First-principles data

Within r2SCAN meta-GGA, GaTaRh2 in I4/mmm is found to have a volume-normalized absorption cross section of a small nanosphere in water (400–700 nm) of 8.0 μm²/μm³ and a volume-normalized absorption cross section of a small nanosphere in water (700–1350 nm) of 4.2 μm²/μm³.

Within PBE0, Si2GeSn in Fmm2 (+1% uniaxial strain along [001]) (remark: doubtful: the k-mesh, or the interpolation on it, may be too coarse) is found to have a strain-induced change in total energy of 0.785 meV atom⁻¹ and a uniaxial tensile stress (negative in compression) of 1.176 GPa.

Within r2SCAN meta-GGA, cubic LaAlO3 in Pm-3m is found to have a C11 of 362 GPa, a C12 of 137 GPa and a C44 of 170 GPa.

Within r²SCAN with HSE06 band edges, an O self-interstitial (O_i) in rhombohedral perovskite GaLaO3 (in the growth limit that most favours this defect) (remark: further charges may be stable) is found to have a formation energy ΔEf with the Fermi level at the center of the bandgap of 3.03 eV.

Within r2SCAN meta-GGA, PuY2K3O6 in C2/m is found to have a conduction-band density-of-states effective mass of 13 m₀, an effective conduction band density of states (300 K) of 1.2e+21 cm^-3, an energy offset of the next same-spin conduction band of 0.05 eV, a hole DOS effective mass of 23 m₀, a valence band effective density of states Nv at 300 K of 2.8e+21 cm^-3 and an energy separation to the next valence band of the same spin of 0.00 eV.

Within r2SCAN meta-GGA, Ag2ScTi2S6 in P-31m is found to have an average QTAIM charge of Ag of 0.55 e, an average QTAIM charge of Sc of 1.82 e, an average QTAIM charge of Ti of 1.81 e and an average QTAIM charge of S of -1.09 e.

Within r2SCAN meta-GGA, SnIr2Ca8 in C2 (remark: metallic, and in good metals electrons carry most of the heat) is found to have a Pugh's ductility index (B/G) of 2.09, a longitudinal sound velocity of 3.61 km s⁻¹, a speed of sound (transverse waves) of 1.95 km s⁻¹, a vm of 2.18 km s⁻¹, a ΘD of 205 K and a theoretical minimum κL of 0.42 W m-1 K-1.

SnZnCo in P2_1/m was studied in r2SCAN meta-GGA, where its principal component of the electric field gradient at the cobalt site equals 3.30 ×10²¹ V/m², its asymmetry parameter η of the Co EFG tensor equals 0.99, its absolute value of eQV_zz/h at the cobalt nucleus equals 33.5 MHz, its highest zero-field quadrupole resonance frequency of the Co nuclei equals 6.41 MHz, its principal component of the electric field gradient at the zinc site equals 5.93 ×10²¹ V/m² and its asymmetry parameter η of the Zn EFG tensor equals 0.90.

CdPb6Se7 in I4/mmm (-0.5% (110) biaxial strain) was studied in r2SCAN meta-GGA, where its mean atomic volume equals 28.5 Å³/atom.

Within r²SCAN+SOC, FeMgSc3 in Pmma is found to have a magnetic anisotropy constant K of 0.30 MJ/m³ and a magnetocrystalline anisotropy (MCA) of 0.20 meV per magnetic atom.

Within r2SCAN meta-GGA, TiVMnFe in P4mm is found to have a Ti 3d PDOS per atom integrated over occupied states of 3.0, an occupied Ti 3d band center relative to the Fermi level of -1.89 eV, a V 3d PDOS per atom integrated over occupied states of 3.9, an occupied V 3d band center relative to the Fermi level of -2.21 eV, a Mn 3d PDOS per atom integrated over occupied states of 5.9 and an occupied Mn 3d band center relative to the Fermi level of -2.24 eV.

W2Ti3O12 in Pbcn was studied in r2SCAN meta-GGA, where its K0 equals 62 GPa.